DFT results

| formula | symmetry | case | method | Seebeck coefficient at 600 K (doping 1e+18 per cm³) [μV/K] | Seebeck coefficient at 600 K (doping 1e+19 per cm³) [μV/K] | Seebeck coefficient at 600 K (doping 1e+20 per cm³) [μV/K] | Seebeck coefficient at 600 K (doping 1e+21 per cm³) [μV/K] |
|---|---|---|---|---|---|---|---|
| Mg₂OS | Pmmn, No. 59 | p-type transport | HSE06 + spin-orbit coupling | 673 | 474 | 276 | 88 |
| FeAl3 | P42/mnm | holes | HSE06 + spin-orbit coupling | 540 | 367 | 181 | 58 |
| ZrP₂O₆F₂ | P3̄m1, No. 164 | p-type transport | HSE06 + spin-orbit coupling | 712 | 514 | 316 | 123 |
| Sr₆Se₅ | C2/m, No. 12 | CB electrons | HSE06 + spin-orbit coupling | -574 | -412 | -219 | -60 |